Crystal & Space group & Functional & ε$_2$ at 3 eV excluding the intraband (Drude) term & ε$_2$ at 5 eV excluding the intraband (Drude) term \\
\hline
Mg$_3$Ga$_7$ & C2/m & DFT (r2SCAN) & 7.9 & 1.8 \\